Bi3MnO7 in Pm / HSE06 / largest sphere-integrated Mn moment magnitude 2.67 μ_B
AcCoRhO6 in P312 / HSE06 / largest sphere-integrated Rh moment magnitude 1.14 μ_B / largest sphere-integrated O moment magnitude 0.21 μ_B / largest sphere-integrated Co moment magnitude 0.13 μ_B
BiCoF6Na in P-31c, #163 / HSE06 / largest sphere-integrated Co moment magnitude 2.66 μ_B
Fe15O16 in C2/m, #12 / HSE06 / largest sphere-integrated Fe moment magnitude 3.69 μ_B / largest sphere-integrated O moment magnitude 0.11 μ_B
Ca3Fe2O5Br2 in I4/mmm / HSE06 / largest sphere-integrated Fe moment magnitude 3.81 μ_B
F7Tl4V in C2/m, #12 / HSE06 / largest sphere-integrated V moment magnitude 1.52 μ_B
Br8Cs2Hg2Ni in P-1, #2 / HSE06 / largest sphere-integrated Ni moment magnitude 1.66 μ_B
SrFeO3 in C2/m / HSE06 / largest sphere-integrated Fe moment magnitude 3.86 μ_B / largest sphere-integrated O moment magnitude 0.11 μ_B [measured: SrFeO3 (Pm-3m): ordered moment 0.3 μB (for O, approximate value, neutron diffraction); SrFeO3 (cubic perovskite, Pm-3m): ordered moment 2.7 μB (for Fe, 77 K, stoichiometric, helical order)]
Cl8Cu2KTe in P-1, #2 / HSE06 / largest sphere-integrated Cu moment magnitude 0.35 μ_B
CoMg6O8Zn in P4/mmm, #123 / HSE06 / largest sphere-integrated Co moment magnitude 2.59 μ_B
CsCdMn2Br8 in P-3 / HSE06 / largest sphere-integrated Mn moment magnitude 4.26 μ_B
Cl6MnRb2 in Fm-3m, #225 / HSE06 / largest sphere-integrated Mn moment magnitude 3.18 μ_B
La5NSi3 in I4/mcm, #140 / HSE06 / largest sphere-integrated La moment magnitude 0.35 μ_B
Cl4CoCsNa in P2_1/m, #11 / HSE06 / largest sphere-integrated Co moment magnitude 2.58 μ_B
AgZnPdF6 in C2/c / HSE06 / largest sphere-integrated Pd moment magnitude 0.63 μ_B / largest sphere-integrated F moment magnitude 0.11 μ_B
CaCo3O12Rh4 in Im-3, #204 / HSE06 / largest sphere-integrated Co moment magnitude 1.78 μ_B / largest sphere-integrated Rh moment magnitude 0.14 μ_B / largest sphere-integrated O moment magnitude 0.10 μ_B